[r2SCAN meta-GGA] Nd3MnGaS7 (space group P63), at 600 K: lattice thermal conductivity within one 100 nm grain (a) = 0.74 W/(m K), lattice thermal conductivity within one 100 nm grain (b) = 0.74 W/(m K), lattice thermal conductivity within one 100 nm grain (c) = 1.1 W/(m K)
[r2SCAN meta-GGA] Y₄₀O₆₀ glass (at.%), point defect Pd(Y), mean over sites (remark: the same calculation in HSE06 failed its lab check; a learned potential made the glass): transition level above valence band (+1/0) = 0.94 eV, transition level above valence band (0/-1) = 1.09 eV, transition level above valence band (-1/-2) = 2.57 eV, transition level above valence band (-2/-3) = 2.50 eV, transition level above valence band (+1/-1) = 1.02 eV, transition level above valence band (-1/-3) = 2.54 eV
[r2SCAN meta-GGA] AgC₂N₃ (space group P3₁21) (remark: signs depend on the cell's orientation): second-harmonic coefficient (d11) = 0.21 pm/V
[r2SCAN meta-GGA] SmCoGe (space group Pnma): states at the Fermi level = 0.66 per eV per atom
[RPBE] (1 1 4)-oriented Ni₃Pt₄Al surface (space group I4/mmm), slab: large: adsorption energy of H2O by RPBE = -0.17 eV, adsorption energy of NH3 by RPBE = -0.61 eV, adsorption energy of H2O less that of NH3 by RPBE = 0.45 eV
[r2SCAN+U] RbBa₂CeBr₈ (space group P2/m): distance to the next valence band of its spin = 0.93 eV, distance to the valence top of the other spin = 0.93 eV
[r2SCAN+rVV10] (0 0 1)-oriented K₂NdP₂S₇ surface (space group P2₁/c), top layer S, then S and K, from the bulk band edges (remark: 4f levels left out): surface electron affinity = 3.66 eV
[LDA+U] Cu₂NiO₂ (space group C2/c), spins parallel: calculated band gap = 0.70 eV
[r2SCAN with HSE06 band edges] ZnInAlO₄ (space group Cmcm), point defect In(Zn), in the growth that favours it most: formation energy with Fermi level in mid gap = -0.45 eV
[r2SCAN with HSE06 band edges] TbBi₂O₄Br (space group P4/mmm), point defect O(Br), in the growth that favours it most (remark: further charges may be stable): formation energy with Fermi level at valence band top (charge +1) = 0.95 eV, formation energy with Fermi level at valence band top (charge -1) = 2.60 eV
[r2SCAN meta-GGA] LiMgIn (space group P3m1): calculated band gap = 0.00 eV
[HSE06 hybrid DFT] monoclinic ZrO₂: electronic permittivity = 4.52, lowest optical vibration at Γ = 103 cm⁻¹, highest vibration at Γ, with the longitudinal shift = 817 cm⁻¹; vs experimental value: ZrO2 (phase not stated): electronic permittivity = 4.8 (refractive index squared)
[r2SCAN+U] Sr₂NiRhO₆ (space group I4/m): bulk modulus = 148 GPa
[PET-OMAD-S+D3(BJ) (machine-learned potential)] Mo3S3Se2Te (space group P3m1), -0.8% uniaxial strain along [1-100]: lowest optical phonon at the zone centre (negative if imaginary) = 28.61 cm⁻¹
[r2SCAN+rVV10] Janus SnSeS, at 600 K: lattice thermal conductivity = 4.1 W/(m K), isotopically pure lattice thermal conductivity = 4.1 W/(m K), lattice thermal conductivity in 100 nm grains = 2.8 W/(m K), lattice thermal diffusivity = 2.5 mm²/s, isochoric heat capacity = 1.65 MJ/(m³ K), heat capacity weighted anharmonic linewidth percent of frequency = 4.7
[HSE06+D3(BJ)] ordered GeS₁.₂₅Se₀.₇₅ (space group Pm), on the lattice of Pt4S5Se3 (remark: doubtful: it relaxed to a cell whose proportions differ from the given one's by over 8%): density of states within about 0.4 eV of the Fermi level = 0.112 states/eV per atom
[DFT (PBEsol)] Fr₂TlRhF₆ (space group Fm3̄m), point defect Zn(Tl), 1 in 4 (remark: doubtful: the moment doesn't fit the electron count, so bands are partly filled on this k-mesh): calculated widest gap near the Fermi level = 0.724 eV, calculated gap between filled and empty levels = 0.000 eV
[SevenNet-l3i5 (machine-learned potential)] W₃Ru (space group Immm): lowest optical phonon at the zone centre (negative if imaginary) = 79.67 cm⁻¹
[r2SCAN meta-GGA] V2CoNi9 (space group P4/mmm): states at the Fermi level per eV per atom of its element (V 3d) = 0.55, states at the Fermi level per eV per atom of its element (Co 3d) = 0.96, states at the Fermi level per eV per atom of its element (Ni 3d) = 0.25
[r2SCAN+SOC] BaSr₂(AsO₄)₂ (space group R3̄m), hole transport (remark: The holes are so heavy that they may hop rather than move in bands, which the calculation assumes): Seebeck coefficient at 300 K (doping 1e+18 per cm³) = 770 μV/K, Seebeck coefficient at 300 K (doping 1e+19 per cm³) = 572 μV/K, Seebeck coefficient at 300 K (doping 1e+20 per cm³) = 376 μV/K, Seebeck coefficient at 300 K (doping 1e+21 per cm³) = 195 μV/K
[r2SCAN+rVV10] hexagonal WN(101̄2)/cubic AlAs(100) junction (remark: this method failed a lab check: work of separation): work of separation = 3.20 J/m²
[r2SCAN and HSE06] CuMg(SeO4)2 (space group P21/c): static permittivity = 6.6
[r2SCAN meta-GGA] Mg₂Au (space group Pnma): states at the Fermi level per eV per atom of its element (Au 5d) = 0.036
[DFT (PBEsol)] Hg₂MgSTe₂ (space group I4̄m2): volume = 31.0 Å³/atom